DFT results

Within RPA@r2SCAN, Sc2AlB3N6 (space group P31m) (remark: doubtful: it includes the strain energy of another functional's geometry) is found to have a mixing enthalpy with respect to P3m1 AlBN2 and P3m1 ScBN2 of 17.33 meV per atom.